r2SCAN meta-GGA predicts that Ca3AlN3 (P2_1/c, no. 14) has a specific heat cv at 298 K of 0.725 J g⁻¹ K⁻¹.
r2SCAN+rVV10 with HSE06 band edges gives the Cr(Pd) defect in PdGeS3 (C2/m, no. 12) (in the growth environment that most promotes this defect) (remark: further charges may be stable) a formation energy ΔEf with the Fermi level at the center of the bandgap of 0.83 eV.
rev-vdW-DF2 predicts that the neutral Mo(Al) defect in Ti3MoAl2 (P-3m1, no. 164) (supercell of 54 atoms) has a DOS within ~0.4 eV of EF of 0.618 states/eV per atom.
HSE06 hybrid DFT predicts that Na2PbGeCl6 (R3, no. 146) has a computed Eg of 4.18 eV.
r2SCAN+rVV10 predicts that a self-trapped hole (STH) in SrBiS2F (P4/nmm, no. 129) (remark: By its imaginary polar vibration the perfect crystal would distort at 0 K, and these numbers are for the undistorted form; no self-trapped carrier was found) has a self-trapping energy EST of 0.00 eV.
r2SCAN meta-GGA gives Y8GaP3Se4 (R-3m) a mean interband ε″ (800–2500 nm) of 11.
r2SCAN meta-GGA predicts that CuMg2GaS4 (I-42m, no. 121) (600 K) has a κL,a of 3.1 W/(m K), a lattice contribution to the b-axis thermal conductivity of 3.1 W/(m K) and a lattice thermal conductivity along the c axis of 2.7 W/(m K).
HSE06 hybrid DFT gives the Va(O) defect in rock-salt MgO (remark: further charges may be stable) a spectral width of the emission at T = 300 K (h⁺ capture, initial q = 0) of 0.73 eV.
HSEsol gives MnPdSb4 (P2/m) (spins parallel) a DOS within ~0.4 eV of EF of 0.357 states/eV per atom, a spin polarization near EF of 0.58 % and a largest local spin magnetic moment μ_spin of 3.183 μB.
r2SCAN meta-GGA predicts that Pb2ZnSi2O7 (P42/mnm) has a high-frequency relative permittivity of 3.78, a lowest Γ-point optical vibrational wavenumber of 23 cm-1 and a highest zone-centre phonon wavenumber with the longitudinal-optical (LO) correction of 1058 cm-1.
r2SCAN meta-GGA predicts that La8Ge5Si (I-4) has a bulk elastic modulus of 52 GPa.
r2SCAN + SOC gives C-type InP3O9 (Cc, no. 9) a valence-band spin-splitting energy of 0.00 meV and a conduction band spin-splitting energy of 0.00 meV.
MACE-MPA-0 (machine-learned potential) gives CdSnZn2O4 (P2/m) a volume of 12.6 Å³ per atom.
r2SCAN+rVV10 gives C10H14GeN6O4 (C2/c, no. 15) a Vzz(Ge) of 3.97 ×10²¹ V/m², a quadrupole asymmetry parameter for germanium of 0.50, an absolute value of the nuclear quadrupole coupling constant of germanium of 18.8 MHz and a Ge NQR frequency ν_NQR (highest line) of 3.07 MHz.
r2SCAN meta-GGA predicts that CaAgAl6 (P4/mmm, no. 123) has a worst-axis resistivity scaling figure of merit ρ0 × λ of 33.1 ×10⁻¹⁶ Ω m².
r2SCAN meta-GGA gives Sc6CoAl2 (P-62m, no. 189) (remark: metallic, and in good metals electrons carry most of the heat) a B/G ratio of 1.90, a vl of 6.11 km s⁻¹, a transverse wave speed cT of 3.40 km s⁻¹, a vm of 3.78 km s⁻¹, a θ_Debye of 408 K and a minimum lattice thermal conductivity κ_min of 0.94 W/(m K).